Computed values

Within r2SCAN+U, ZnCrO4 (space group Cmcm) is found to have a volume of the unit cell of 286.1 Å³ and a number of formula units Z of 4.
CoAsTe (space group Pmn2₁, #31) was studied in PET-OMAD-S (machine-learned potential), where its cell volume equals 108.4 Å³ and its number of formula units Z equals 2.
Cu₃Ni₇Te₂ (space group P-4m2, #115) was studied in DFT-PBE, where its unit cell volume (12 atoms) equals 180.1 Å³.
Within PET-OMAD-S (machine-learned potential), RhSrSb (space group P6₃/mmc, #194) is found to have a volume of the conventional unit cell of 155.5 Å³, a number of atoms in the cell of 6 and a volume per atom of 25.92 Å³.
RuTiPb₂O₆ (space group P4/mmm, #123) was studied in MACE-MPA-0 (machine-learned potential), where its volume of the conventional unit cell equals 126.8 Å³, its number of formula units Z equals 1 and its volume per atom equals 12.68 Å³.
Within rVV10, Pt₂TiS₃Se₃ (space group P3m1, #156) is found to have a unit-cell volume of 190.3 Å³, a number of atoms in the cell of 9 and a volume per atom of 21.15 Å³.
Within r2SCAN+rVV10, NbCo₂Te₆ (space group P-3m1, #164) is found to have a volume of the unit cell (9 atoms) of 215.7 Å³ and a volume per atom of 23.97 Å³.
Within AM05, HfPd8 (space group I4/mmm) is found to have a conventional cell volume (Z = 2) of 268.0 Å³.
AlGaNAs (space group Pmm2, #25) was studied in DFT (LDA), where its cell volume equals 62.63 Å³ and its number of atoms in the cell equals 4.
Within DFT-PBEsol, KCs₂SbF₆ (space group Fm-3m, #225) is found to have a unit-cell volume (40 atoms) of 842.2 Å³ and a volume per atom of 21.05 Å³.
titanium(IV) telluride (space group P6₃mc, #186) was studied in DFT (LDA), where its cell volume (Z = 2) equals 151.0 Å³.
Within DFT-r2SCAN, AlPt₂K (space group P6₃/mmc, #194) is found to have a conventional cell volume of 199.3 Å³ and a number of atoms in the cell of 8.
Within DFT-r2SCAN, ordered Lu₂Si₀.₅Ge₀.₅S (space group Cmmm, #65) is found to have a unit cell volume (16 atoms) of 343.9 Å³.
InSc₂YN₄ (space group R3m, #160) was studied in PET-OMAD-S (machine-learned potential), where its volume of the unit cell (hexagonal axes, 24 atoms) equals 294.2 Å³.
Within DFT-r2SCAN, HfGa (space group Cmcm) is found to have a cell volume (Z = 4) of 147.7 Å³.
Within r2SCANh, In3Al2P3As2 (space group Imm2) is found to have a conventional cell volume of 486.8 Å³ and a number of formula units Z of 2.